## Hf3Cu2Al3 (Cmcm)
DFT-r2SCAN results
shortest Cu–Al distance: 2.39 Å
shortest Hf–Al distance: 2.79 Å

## RbBiCr4O14 (P21/c)
DFT-r2SCAN results
shortest Cr–O distance: 1.57 Å
shortest Bi–O distance: 2.35 Å
shortest Rb–O distance: 3.01 Å